Calculated properties

Mg5Pd2Pt (space group Pbam) by r2SCAN -> states at the Fermi level 0.28 per eV per atom
Mg5Ga5Sn (space group P-6m2) by r2SCAN -> states at the Fermi level 0.29 per eV per atom
Zr3TaTe8 (space group R-3m, #166) by r²SCAN+rVV10 -> states at the Fermi level 0.39 per eV per atom
CaPd2Al2 (space group P4/nmm, #129) by r2SCAN -> states at the Fermi level 0.48 per eV per atom
TaNb6Pt (space group Amm2, #38) by r2SCAN -> states at the Fermi level 0.58 per eV per atom
Ba2ZnIn (space group P4/mmm, #123) by r2SCAN -> states at the Fermi level 0.71 per eV per atom
Ni3In2Se2 (space group R-3m) by r2SCAN -> states at the Fermi level 0.53 per eV per atom
V2Mo4Al3C3 (space group C2/c, #15) by r2SCAN -> states at the Fermi level 0.69 per eV per atom
V6Mn7 (space group R-3m) by r2SCAN -> states at the Fermi level 0.76 per eV per atom
MnPdPtIn (space group I-4m2) by r2SCAN -> states at the Fermi level 0.36 per eV per atom
NaPdTeO6 (space group P-31c, #163) by r2SCAN -> states at the Fermi level 0.50 per eV per atom
Ta2Co3 (space group Fdd2, #43) by r2SCAN -> states at the Fermi level 0.91 per eV per atom
Cs2AlU3O12 (space group R-3m, #166) by r2SCAN -> states at the Fermi level 0.43 per eV per atom
CaCu2Sn2 (space group C2/m, #12) by r2SCAN -> states at the Fermi level 0.34 per eV per atom
Ti2Cr4Ge3C3 (space group C2/c, #15) by r2SCAN -> states at the Fermi level 0.57 per eV per atom
LaPd2Ge (space group Pnma, #62) by r2SCAN -> states at the Fermi level 0.40 per eV per atom